| compound | space group | functional | formation energy per atom [eV per atom] |
|---|---|---|---|
| RuCd₃Na₃O₈ | R3̄m | r2SCAN meta-GGA | -1.3 |
| C4H9N3O2 | P21/c | r2SCAN+rVV10 | -0.4 |
| Al₅AgNi₄ | P4/mmm | r2SCAN meta-GGA | -0.5 |
| Sc2C | R-3m | r2SCAN meta-GGA | -0.6 |
| PtNi₃La₂As₄ | P4̄m2 | r2SCAN meta-GGA | -0.9 |
| InRuNi₂Sc₄ | R3̄m | r2SCAN meta-GGA | -0.5 |
| CaAu4In | Cmmm | r2SCAN meta-GGA | -0.5 |
| GaAu₁₁Ca | C2/m | r2SCAN meta-GGA | -0.2 |
| Hf₃NiS₆ | Pnma | r2SCAN meta-GGA | -1.6 |
| BiIn3Br6 | P21/c | r2SCAN+rVV10 | -0.8 |
| InBa | Cmcm | r2SCAN+rVV10 | -0.6 |
| Sn₂AlGaCa₃ | Imm2 | r2SCAN meta-GGA | -0.6 |